At the PBEsol+DMFT level, WNi8 (I4/mmm) shows an electronic specific-heat coefficient γ of 36.243 mJ/(mol K²).

At the PBEsol+DMFT level, Ti4SiC2 (Cmcm) shows an electronic specific-heat coefficient γ of 8.582 mJ/(mol K²).

According to PBEsol+DMFT, RhV7 (100) (I4/mmm) (6.3 Å thick) has an electronic specific-heat coefficient γ of 34.448 mJ/(mol K²).

According to PBEsol+DMFT, Mo2HfN (Cmmm) has an electronic specific-heat coefficient γ of 8.748 mJ/(mol K²).

According to PBEsol+DMFT, AlCr2MoC2 (P63/mmc) has an electronic specific-heat coefficient γ of 26.922 mJ/(mol K²).

According to PBEsol+DMFT, Al3Ni3Co (100) (Imm2) (4.0 Å thick) has an electronic specific-heat coefficient γ of 52.297 mJ/(mol K²).

At the PBEsol+DMFT level, IrMnSrP2 (I-4m2) shows an electronic specific-heat coefficient γ of 9.315 mJ/(mol K²).

According to PBEsol+DMFT, NbTa2Ge2Si4 (Fmm2) has an electronic specific-heat coefficient γ of 6.066 mJ/(mol K²).

According to PBEsol+DMFT, Co4RuZr (F-43m) (ε_biax = +1% in the (001) plane) has an electronic specific-heat coefficient γ of 74.70 mJ/(mol K²).

At the PBEsol+DMFT level, SnPdSe2 (R-3m) shows an electronic specific-heat coefficient γ of 6.892 mJ/(mol K²).

According to PBEsol+DMFT, CoTa (P4/mmm) has an electronic specific-heat coefficient γ of 5.942 mJ/(mol K²).

At the PBEsol+DMFT level, Ti2S3Te (P3m1) shows an electronic specific-heat coefficient γ of 4.878 mJ/(mol K²).